Calculated properties

crystal  symmetry  theory  result
Sc2ON  C2/c  r2SCAN  plasma energy ħω_p 5.35 eV; v_F,rms 6.95 ×10⁵ m/s; interconnect figure of merit ρλ 12.4 ×10⁻¹⁶ Ω m²; ω_p,min 4.89 eV; largest principal value of ω_p 5.70 eV; ρ_0λ along the best axis 11.3 ×10⁻¹⁶ Ω m²
L12 TaIr3  Pm-3m  r2SCAN  plasma energy ħω_p 5.45 eV; v_F,rms 7.96 ×10⁵ m/s; interconnect figure of merit ρλ 13.8 ×10⁻¹⁶ Ω m²
LaYMg6  P-6m2  r2SCAN  plasma energy ħω_p 2.57 eV; v_F,rms 2.69 ×10⁵ m/s; interconnect figure of merit ρλ 22.3 ×10⁻¹⁶ Ω m²; ω_p,min 2.52 eV; largest principal value of ω_p 2.60 eV; ρ_0λ along the best axis 22.0 ×10⁻¹⁶ Ω m²
intermetallic Nb3Rh4Zn  Pmma  r2SCAN  plasma energy ħω_p 3.17 eV; v_F,rms 3.20 ×10⁵ m/s; interconnect figure of merit ρλ 16.8 ×10⁻¹⁶ Ω m²; ω_p,min 3.07 eV; largest principal value of ω_p 3.31 eV; ρ_0λ along the best axis 15.9 ×10⁻¹⁶ Ω m²
strontium nickel ruthenium oxide Sr2NiRuO6  P4/mnc  r2SCAN+U  plasma energy ħω_p 1.54 eV; v_F,rms 1.54 ×10⁵ m/s; interconnect figure of merit ρλ 33.7 ×10⁻¹⁶ Ω m²; ω_p,min 1.50 eV; largest principal value of ω_p 1.56 eV; ρ_0λ along the best axis 31.9 ×10⁻¹⁶ Ω m²
B2 MgHo  -  r2SCAN  plasma energy ħω_p 4.30 eV; v_F,rms 4.03 ×10⁵ m/s; interconnect figure of merit ρλ 11.4 ×10⁻¹⁶ Ω m²
copper magnesium cobalt oxide CuMg6CoO8  P4/mmm  r2SCAN+U  plasma energy ħω_p 1.77 eV; v_F,rms 4.35 ×10⁵ m/s; interconnect figure of merit ρλ 70.5 ×10⁻¹⁶ Ω m²; ω_p,min 0.51 eV; largest principal value of ω_p 2.14 eV; ρ_0λ along the best axis 48.6 ×10⁻¹⁶ Ω m²
calcium yttrium selenide Ca4YSe5  I4/mmm  r2SCAN+rVV10  plasma energy ħω_p 2.59 eV; v_F,rms 6.26 ×10⁵ m/s; interconnect figure of merit ρλ 48.7 ×10⁻¹⁶ Ω m²; ω_p,min 0.87 eV; largest principal value of ω_p 3.11 eV; ρ_0λ along the best axis 34.3 ×10⁻¹⁶ Ω m²
cerium neptunium tantalum nitride Ce2NpTaN6  P2_1/c  r2SCAN  plasma energy ħω_p 0.59 eV; v_F,rms 0.50 ×10⁵ m/s; interconnect figure of merit ρλ 76.9 ×10⁻¹⁶ Ω m²; ω_p,min 0.51 eV; largest principal value of ω_p 0.64 eV; ρ_0λ along the best axis 64.5 ×10⁻¹⁶ Ω m²
Na2TeCl5  Cmcm  r2SCAN+rVV10  plasma energy ħω_p 2.64 eV; v_F,rms 11.0 ×10⁵ m/s; interconnect figure of merit ρλ 77.0 ×10⁻¹⁶ Ω m²; ω_p,min 0.07 eV; largest principal value of ω_p 4.57 eV; ρ_0λ along the best axis 25.7 ×10⁻¹⁶ Ω m²
intermetallic SrCaAg2  P4/mmm  r2SCAN  plasma energy ħω_p 5.62 eV; v_F,rms 6.61 ×10⁵ m/s; interconnect figure of merit ρλ 11.3 ×10⁻¹⁶ Ω m²; ω_p,min 5.59 eV; largest principal value of ω_p 5.68 eV; ρ_0λ along the best axis 11.2 ×10⁻¹⁶ Ω m²
intermetallic Y3RhPt2Sn3  P-62m  r2SCAN  plasma energy ħω_p 3.65 eV; v_F,rms 5.31 ×10⁵ m/s; interconnect figure of merit ρλ 20.2 ×10⁻¹⁶ Ω m²; ω_p,min 2.69 eV; largest principal value of ω_p 5.05 eV; ρ_0λ along the best axis 10.6 ×10⁻¹⁶ Ω m²